{"compound": "rhombohedral F12Hg3Mg4", "space_group": "R3, #146", "method": "r2SCAN+rVV10", "total spin moment [μB/formula unit]": 0.00}
{"compound": "tetragonal Ag2GeTe4Zn", "space_group": "I-4, #82", "method": "HSE06+D3", "net moment [μB/formula unit]": 0.00}
{"compound": "CrIr2V3O12", "space_group": "Imma", "method": "r2SCAN+U", "remark": "the magnetic order is undecided", "net magnetic moment [μB per formula unit]": 3.00}
{"compound": "tetragonal Ce2PbPd2", "space_group": "P4/mbm, #127", "method": "DFT (r2SCAN)", "net moment [μB/formula unit]": 0.00}